Simulation summary

1. AuInSnTe4 (space group I-4), temperature: 900, bands: hse06, carriers: electrons, doping: 19: AMSET without the carriers' screening of phonons (r2SCAN's bands fitted to HSE06's, with spin-orbit coupling) polar optical phonon scattering rate of electrons in the pure crystal at 900 K 53.6 per ps, S (AMSET, ne = 10¹⁹ cm⁻³, T = 900 K) -276 uV/K